Computed values

When intermetallic Zr₄FeAl₃ [P1, triclinic] is calculated with r2SCAN, the volume of the unit cell is 153.6 Å³ and the number of atoms in the cell is 8.

We ran r2SCAN on La2FeGa2Ge4 [I4/mmm] and found that its volume of the conventional unit cell is 362.9 Å³ and its number of atoms in the cell is 18.